Cd0.9375Mg0.0625S0.5Se0.5/Hg0.25Mg0.75S0.625Te0.375 heterojunction grown on MgSe0.8125Te0.1875(001)
functional: HSE06 + SOC
electron barrier from Cd0.9375Mg0.0625S0.5Se0.5 into Hg0.25Mg0.75S0.625Te0.375: 0.499 eV
hole barrier from Cd0.9375Mg0.0625S0.5Se0.5 into Hg0.25Mg0.75S0.625Te0.375: -0.402 eV
calculated Eg(Cd0.9375Mg0.0625S0.5Se0.5): 1.778 eV
calculated Eg(Hg0.25Mg0.75S0.625Te0.375): 1.875 eV

In0.8125Ga0.1875P/In0.6875Al0.3125As0.375P0.625 on InP(001)
functional: HSE06 + SOC
electron barrier from In0.8125Ga0.1875P into In0.6875Al0.3125As0.375P0.625: 0.185 eV
hole barrier from In0.8125Ga0.1875P into In0.6875Al0.3125As0.375P0.625: 0.001 eV
calculated Eg(In0.8125Ga0.1875P): 1.368 eV
calculated Eg(In0.6875Al0.3125As0.375P0.625): 1.554 eV

InxGa1−xP (x = 0.625)/InxGa1−xAs (x = 0.125) heterojunction grown on In0.625Ga0.375P(001)
functional: HSE06 + SOC
electron barrier from In0.625Ga0.375P into In0.125Ga0.875As: -0.219 eV
hole barrier from In0.625Ga0.375P into In0.125Ga0.875As: -0.468 eV
calculated Eg(In0.625Ga0.375P): 1.714 eV
calculated Eg(In0.125Ga0.875As): 1.028 eV

HgxCd1−xS (x = 0.3125)/MgS0.5625Se0.125Te0.3125 heterojunction grown on InP(001)
functional: HSE06 + SOC
electron barrier from Hg0.3125Cd0.6875S into MgS0.5625Se0.125Te0.3125: 1.766 eV
hole barrier from Hg0.3125Cd0.6875S into MgS0.5625Se0.125Te0.3125: -0.380 eV
calculated Eg(Hg0.3125Cd0.6875S): 1.474 eV
calculated Eg(MgS0.5625Se0.125Te0.3125): 2.859 eV

CaTiO3/KxNa1−xTaO3 (x = 0.5) heterojunction grown on AgTaO3(001)
functional: a dielectric-dependent hybrid + SOC
remark: this method failed a lab check: barrier for electrons
electron barrier from CaTiO3 into K0.5Na0.5TaO3: -0.066 eV

In0.6875Al0.3125As0.4375P0.5625/InxGa1−xP (x = 0.8125) heterojunction grown on In0.8125Ga0.1875P(001)
functional: HSE06 + SOC
electron barrier from In0.6875Al0.3125As0.4375P0.5625 into In0.8125Ga0.1875P: -0.163 eV
hole barrier from In0.6875Al0.3125As0.4375P0.5625 into In0.8125Ga0.1875P: 0.097 eV
calculated Eg(In0.6875Al0.3125As0.4375P0.5625): 1.593 eV
calculated Eg(In0.8125Ga0.1875P): 1.527 eV

AlAs/GaAs1−xPx (x = 0.6875) heterojunction grown on GaAs0.75P0.25(001)
functional: HSE06 + SOC
electron barrier from AlAs into GaAs0.3125P0.6875: 0.233 eV
hole barrier from AlAs into GaAs0.3125P0.6875: -0.307 eV
calculated Eg(AlAs): 1.888 eV
calculated Eg(GaAs0.3125P0.6875): 1.814 eV

AlAs/InxAl1−xAs (x = 0.8125) heterojunction grown on In0.9375Al0.0625P(001)
functional: HSE06 + SOC
electron barrier from AlAs into In0.8125Al0.1875As: -0.520 eV
hole barrier from AlAs into In0.8125Al0.1875As: -0.403 eV
calculated Eg(AlAs): 1.68 eV
calculated Eg(In0.8125Al0.1875As): 0.757 eV

BiScO3/SrSnO3 heterojunction grown on BiScO3(001)
functional: a dielectric-dependent hybrid + SOC
remark: this method failed a lab check: barrier for electrons
electron barrier from BiScO3 into SrSnO3: -0.528 eV

CdS1−xTex (x = 0.0625)/AlP1−xSbx (x = 0.625) heterojunction grown on InP(110)
functional: HSE06 + SOC
remark: this method failed a lab check: barrier for electrons
electron barrier from CdS0.9375Te0.0625 into AlP0.375Sb0.625: 0.846 eV

Hg0.375Cd0.625Se0.75Te0.25/Hg0.125Mg0.875Se0.375Te0.625 heterojunction grown on MgSe0.375Te0.625(001)
functional: HSE06 + SOC
electron barrier from Hg0.375Cd0.625Se0.75Te0.25 into Hg0.125Mg0.875Se0.375Te0.625: 1.167 eV
hole barrier from Hg0.375Cd0.625Se0.75Te0.25 into Hg0.125Mg0.875Se0.375Te0.625: 0.430 eV
calculated Eg(Hg0.375Cd0.625Se0.75Te0.25): 0.529 eV
calculated Eg(Hg0.125Mg0.875Se0.375Te0.625): 2.126 eV

GaAs1−xPx (x = 0.3125)/Hg0.1875Zn0.375Cd0.125Mg0.3125S heterojunction grown on GaAs(110)
functional: HSE06 + SOC
remark: this method failed a lab check: barrier for electrons
electron barrier from GaAs0.6875P0.3125 into Hg0.1875Zn0.375Cd0.125Mg0.3125S: -0.285 eV